DFT results

Task: estimate the HSE06 hybrid DFT result for Pb-site Tb in tetragonal lead(II) oxide (remark: further charges may be stable; 4f levels left out).
Answer: (1+/0) charge transition level above the VBM 1.94 eV and (1+/0) charge transition level below the CBM 0.02 eV

Q: What does r²SCAN+rVV10 give for TlCu2S2 (space group I4/mmm, no. 139)?
A: The shear modulus is 22 GPa and the elastic modulus is 58 GPa.

Q: What does HSE06 hybrid DFT give for KCuCl4 (space group P2_1/c, no. 14)?
A: The calculated smallest direct gap is 1.97 eV and the calculated SOC-corrected band gap is 1.93 eV.

Q: What does r2SCAN meta-GGA give for BaNb5O8 (space group P4/m, no. 83)?
A: The shortest Nb–O bond length is 2.06 Å and the shortest Ba–O bond length is 2.90 Å.